Compound, Symmetry, Method, Result
CaHI (calcium hydride iodide), "P4/nmm, no. 129", HSE06, calculated layer band gap 4.88 eV
La2NI2Br, C2/m, r²SCAN+rVV10, calculated layer band gap 2.03 eV; calculated layer least direct gap 2.13 eV; calculated layer band gap with spin-orbit coupling 1.95 eV
PbIn2Br2Cl2, "C2/m, no. 12", HSE06, calculated layer band gap 3.24 eV
Sr2SeBr2, R-3m, HSE06, calculated layer band gap 4.45 eV
PuOCl2, "Immm, no. 71", HSE06, calculated layer band gap 2.18 eV
CoSb2F12 (cobalt(II) hexafluoroantimonate), "P-1, no. 2", HSE06, calculated layer band gap 4.85 eV
Ta2PtTe6, "C2/m, no. 12", r²SCAN+rVV10, calculated layer band gap 0.00 eV
BiInS3, "Ama2, no. 40", HSE06, calculated layer band gap 2.24 eV
Tl2SeO3 (thallium selenite), "C2/m, no. 12", HSE06, calculated layer band gap 4.30 eV
MoTe2 (molybdenum ditelluride), "P63mc, no. 186", r²SCAN+rVV10, calculated layer band gap 1.17 eV; calculated layer band gap with spin-orbit coupling 1.04 eV
FeOBr (iron oxybromide), "Pmmn, no. 59", r²SCAN+U+rVV10, calculated layer band gap 1.68 eV; calculated layer least direct gap 1.69 eV